* LiCrGe2O6 (space group P21/c): BEEF-vdW unit cell volume (Z = 4) 452.8 Å³